Calculated properties

* Na7CdBC57 (P1), wavelength: 633, thickness: 10: PBEsol variation of reflectance R with polarisation at 633 nm 60 points, a* − b* 52